First-principles data

1. scheelite praseodymium orthovanadate (PrVO4): first-order quasi-harmonic phonons in HSE06 (with r2SCAN's k-mesh correction) mean linear thermal expansion at 300 K by HSE06 7.3 10⁻⁶/K, mean linear thermal expansion from 300 to 1000 K by HSE06 8.3 10⁻⁶/K, mean Grüneisen parameter at 300 K by HSE06 1.26, thermal pressure coefficient at 300 K by HSE06 2.98 MPa/K, Reuss bulk modulus at 300 K by HSE06 134.4 GPa, heat capacity at constant pressure at 300 K by HSE06 112.8 J/(mol K)
2. GeSi2N4 [P21/m]: first-order quasi-harmonic phonons in HSE06 (with r2SCAN's k-mesh correction) mean linear thermal expansion at 300 K by HSE06 1.1 10⁻⁶/K, mean linear thermal expansion from 300 to 1000 K by HSE06 2.5 10⁻⁶/K, mean Grüneisen parameter at 300 K by HSE06 0.37, thermal pressure coefficient at 300 K by HSE06 0.78 MPa/K, Reuss bulk modulus at 300 K by HSE06 233.3 GPa, heat capacity at constant pressure at 300 K by HSE06 98.7 J/(mol K)